Computed values

Q: What does DFT-r2SCAN give for monoclinic Ir3PdSn4 [#10]?
A: The plasma frequency ω_p is 5.87 eV, the root-mean-square Fermi velocity is 7.95 ×10⁵ m/s, the interconnect figure of merit ρλ is 12.2 ×10⁻¹⁶ Ω m², the min. plasma freq. is 4.36 eV, the Drude plasma energy (maximum over directions) is 6.57 eV and the best-axis ρλ is 9.74 ×10⁻¹⁶ Ω m².

Task: estimate the DFT-r2SCAN result for tetragonal YZr2Rh [#99].
Answer: formation energy per atom -0.4 eV atom⁻¹

Q: What does DFT (LDA) give for rhombohedral Bi2Se3 [#166] (under 2 GPa)?
A: The average DOS within approximately ±0.2 eV of the Fermi level is 0.261 states/eV per atom.

Q: What does AM05 give for tetragonal AlLa2 [#123]?
A: The calculated band gap is 0.0 eV.

Task: estimate the DFT-HSE06 result for hexagonal VZn2 [#191] (at the lattice parameters of VCu2).
Answer: calculated band gap 0.0 eV

As measured, MoO3 (molybdite, Pnma) has a density of 4.72 g/cm³ (calculated from X-ray cell). As measured, MoO3 (rhombic, Pnma) has a cohesive energy of 5.5367 eV per atom (0 K).
Task: estimate the DFT-r2SCAN result for orthorhombic MoO3 [#18].
Answer: theoretical density 4.17 g/cm³ and cohesive energy (E_coh) 5.60 eV atom⁻¹

Task: estimate the DFT-HSE06 result for the random-alloy phase of Cu2ZnSi0.5Ge0.5S4 [#31].
Answer: calculated band gap 2.1 eV

Q: What does r2SCAN with spin–orbit coupling give for NaSb(SO4)2 [C2/m]?
A: The valence-band spin-splitting energy is 0.00 meV, the α (VB spin splitting) is 0.00 eV Å, the energy separation of the spin-split conduction bands is 0.00 meV and the k-linear conduction-band spin-splitting coefficient is 0.00 eV Å.

Q: What does HISS give for a (11-20) slab of rhombohedral CuCoS2 [#166] (5.0 Å thick film) (remark: doubtful: it includes the strain energy of another functional's geometry)?
A: The surface energy is 1.1 J/m².

Q: What does DFT-r2SCAN give for hexagonal Gd3NiAlS7 [#173]?
A: The gravimetric heat capacity at constant volume (298 K) is 0.347 J/(g K).

Q: What does r2SCAN+rVV10 give for C11H15NO5 [P-1]?
A: The splitting of the top two valence bands is 0.42 eV.

Q: What does DFT-r2SCAN give for orthorhombic Ti3AlC [#63]?
A: The density of electronic states at ε_F is 0.66 per eV per atom.

Task: estimate the r2SCAN+rVV10 with HSE06 band edges result for Cd on the Mg site in monoclinic Mg2CdSe3 [#9] (4a site (0, 0.08, 0), most favorable growth conditions for the defect).
Answer: formation energy (E_F = E_g/2) -0.01 eV

Task: estimate the DFT-r2SCAN result for Sc5RuAg4 [P4/mmm].
Answer: L* 70, a* value 6, b* coordinate in CIELAB colour space 2 and CIELAB chroma C* 7

Q: What does r2SCAN+U give for NaVSi2O6 [C2/c]?
A: The average on-site force constant of Na is 63 N/m, the average on-site force constant of V is 327 N/m, the average on-site force constant of Si is 728 N/m and the average on-site force constant of O is 334 N/m.

Task: estimate the DFT-r2SCAN result for a (001) slab of monoclinic La4Pd2Ag5 [#10] (8.9 Å thick film).
Answer: average DOS within approximately ±0.2 eV of the Fermi level 0.745 states/eV per atom

Task: estimate the SevenNet-l3i5 (machine-learned potential) result for trigonal MoPd2Au2 [#164] (remark: without LO-TO splitting).
Answer: ω_max(Γ) 207 cm^-1

Q: What does DFT-r2SCAN give for a neutral Pd vacancy in La2Pd3Al2 [Cmcm] (Pd-rich)?
A: The formation enthalpy is 1.7 eV.

Q: What does DFT-r2SCAN give for hexagonal Mg5Ga2Al [#194]?
A: The imaginary part of the interband dielectric function at 0.5 eV is 90, the imaginary part of the interband dielectric function at 0.75 eV is 55, the imaginary part of the interband dielectric function at 1 eV is 52, the imaginary part of the interband dielectric function at 1.25 eV is 34, the imaginary part of the interband dielectric function at 1.5 eV is 28 and the imaginary part of the interband dielectric function at 2 eV is 46.

Q: What does r2SCAN with HSE06 band edges give for an interstitial H atom in double perovskite Ba2YSbO6 (at the allowed chemical potentials that minimize its formation energy)?
A: The defect formation energy of the +1 charge state for E_F at the valence band edge is -1.29 eV, the defect formation energy of the 0 charge state for E_F at the valence band edge is 3.59 eV and the defect formation energy of the -1 charge state for E_F at the valence band edge is 6.77 eV.

Q: What does r2SCAN, for the best-conducting or the mean polarisation give for hexagonal MoNiP [#189] (remark: above a zero of ε1 at 0.32 eV that is too damped to count)?
A: The ħω_p of the lowest plasmon (most conductive polarisation or polarisation average) is 23.77 eV.

Task: estimate the DFT (LDA) result for cubic MgAuIn [#216].
Answer: lowest q = 0 optical phonon frequency ν_opt (minus sign if imaginary) 134.8 cm^-1

Task: estimate the DFT-r2SCAN result for Ta2MoIr [Fm-3m].
Answer: orbital-resolved DOS at E_F for Ta 5d (eV⁻¹ per Ta atom) 0.75, orbital-resolved DOS at E_F for Mo 4d (eV⁻¹ per Mo atom) 0.27 and orbital-resolved DOS at E_F for Ir 5d (eV⁻¹ per Ir atom) 0.76

Task: estimate the DFT-r2SCAN result for Sr5Sn2P6 [Pbam].
Answer: formation energy per atom -1.0 eV atom⁻¹